1. cubic CInY₃(111) slab in Pm3̄m, top layer C, then Y₃In: r²SCAN vacuum work function 3.17 eV
2. β-N₄Si₃, boron dopant on a silicon site adjacent to a titanium dopant on a silicon site: r²SCAN pair binding energy ((B_Si-Ti_Si) (q = 0) from B_Si (q = 0) + Ti_Si (q = 0), energy cost of separating the pair) 0.20 eV, pair binding energy ((B_Si-Ti_Si) (q = -1) from B_Si (q = -1) + Ti_Si (q = 0), energy cost of separating the pair) 0.22 eV, pair binding energy ((B_Si-Ti_Si) (q = -2) from B_Si (q = -1) + Ti_Si (q = -1), energy cost of separating the pair) -0.25 eV
3. MoN2 in P63/mmc, at 10 GPa: GGA-PBEsol volume per atom 9.1 Å³ per atom
4. Tl3NpCl6 in P21/c: r²SCAN+rVV10 shifted to the HSE06 gap long-wavelength limit of the optical refractive index n∞ 1.90, optical dielectric constant 3.62, refractive index n (λ = 589 nm) 1.95, Δn(λ → ∞) 0.055, birefringence at a wavelength of 589 nm 0.064, Abbe number 26
5. tetragonal Ni₂Sb₂Sr in I4/mmm: r²SCAN bulk modulus (K) 73 GPa
6. SrCaAu4In2 in R-3m: r²SCAN enthalpy of formation -0.63 eV per atom
7. orthorhombic AgBi₂F₁₁ in Ibam: r²SCAN solar absorptance αs (opaque) 82 %, luminous transmittance T_lum for a 10 nm thin film 70 %, hyperbolic spectral bandwidth Δ(ħω) 0.00 eV, mean imaginary dielectric constant ε₂ due to interband transitions at wavelengths of 800 to 2500 nm 3.8
8. monoclinic Al₄Cu₂Sc₃ in C2/m: r²SCAN 44 component of the elastic stiffness tensor in Voigt notation 73.3 GPa, 55 component of the elastic stiffness tensor in Voigt notation 51.5 GPa, 66 component of the elastic stiffness tensor in Voigt notation 68.8 GPa, 15 component of the elastic stiffness tensor in Voigt notation -22.7 GPa, 25 component of the elastic stiffness tensor in Voigt notation 2.9 GPa, 35 component of the elastic stiffness tensor in Voigt notation -23.3 GPa
9. amorphous Zn65W20Ga15 oxide: r²SCAN+rVV10 (remark: a learned potential made the glass) 300 K min. thermal conductivity (Cahill-Pohl) 0.78 W/(m K), high-T Cahill-Watson-Pohl minimum thermal conductivity 0.84 W/(m K), longitudinal sound velocity vl 4.09 km/s, shear wave speed 2.13 km/s
10. triclinic C₁₄H₁₈Br₂At₂N₂ in P1̄, 4.5 GPa: r²SCAN+rVV10 (remark: doubtful) harmonic mean of the directional hole effective masses 1.180 m_e
11. MgCd2ZnSe4 in Cm: r²SCAN electron effective mass 0.14 m_e
12. CoCrF5 in Immm: r²SCAN+U electron effective mass 2.40 m_e
13. rhombohedral LaO₂Rb in R3̄m, hole transport: r²SCAN with spin–orbit coupling maximum PF/τ at 300 K 26 ×10¹⁰ W/(m K² s), maximum PF/τ at 600 K 43 ×10¹⁰ W/(m K² s), maximum PF/τ at 900 K 47 ×10¹⁰ W/(m K² s)
14. NaGaO2 in Pna21, Mn on Ga's site: r²SCAN with HSE06 band edges zero-phonon energy for hole capture at a centre of charge 0 2.35 eV, Franck–Condon relaxation energy on hole trapping by the 0 charge state 1.15 eV, mean energy of the phonons coupled to hole capture by a centre of charge 0 67 meV, HR factor S, lower limit (h⁺ capture, charge state 0) 17.1, classical activation energy for non-radiative capture of a hole by the defect with charge 0 0.32 eV, PL band maximum ħω_max for radiative capture of a VBM hole in charge state 0 1.20 eV
15. trigonal AlGaSSe in P3m1, biaxially strained by -2% in the (0001) plane: HSE06+D3(BJ) computed minimum direct band gap 3.247 eV
16. orthorhombic Fe₂O₄Sr in Imma: GGA-PBEsol Debye temperature (elastic) 436.6 K
17. cubic MgNiScZn in F4̄3m: GGA-PBEsol bulk modulus 90 GPa
18. Ca2PtIn in P4/mmm: HSE (remark: doubtful: it relaxed to a cell whose proportions differ from the given one's by over 8%) elastic stiffness constant C13 35.35 GPa, elastic stiffness constant C33 53.15 GPa, elastic stiffness constant C44 32.30 GPa, Poisson's ratio (Voigt–Reuss–Hill average) 0.286, vL (polycrystal) 3.318 km/s, vt (polycrystal) 1.817 km/s
19. MgSiP2 in Pna21, Si on P's site, site 4a at 0.1 0.15 0.4: r²SCAN with HSE06 band edges zero-phonon line (ZPL) for electron capture at q = 0 1.36 eV, Franck-Condon shift dFC for capture of an electron by a center of charge 0 0.26 eV, mean phonon energy of the q → q − 1 electron-capture transition with q = 0 38 meV, lower-bound Huang-Rhys factor for capture of an electron by the defect with charge 0 6.8, classical NMP barrier (e⁻ capture, initial charge state 0) 1.17 eV, peak emission energy Eem for electron capture at charge 0 (if radiative) 1.10 eV
20. CaAgCl3 in C2/m: r²SCAN+rVV10 E(VB) − E(VB−1) 0.15 eV
21. Rb5Te2I2 in Cmce: r²SCAN+rVV10 magnitude of the Te spin magnetic moment with spin-orbit coupling 0.33 μB, total ms (with SOC) 0.97 μB per formula unit
22. monoclinic BaCaF₇Sb in P2₁/c: r²SCAN distance to the convex hull 77 meV atom⁻¹, cohesion energy 4.77 eV per atom, D_calc 4.44 g/cm³, formation energy with SOC -3.484 eV per atom
23. rhombohedral NdAlO₃ (101̄4)/tetragonal CdZnTe₂ (100) [zincblende (110)] junction: r²SCAN+rVV10 with HSE06 band edges (remark: 4f levels left out) valence band offset of NdAlO₃ with respect to CdZnTe₂ -3.00 eV, conduction band offset of NdAlO₃ with respect to CdZnTe₂ 1.15 eV
24. BaAg2Sn in R-3m: GGA-PBEsol bulk modulus 43 GPa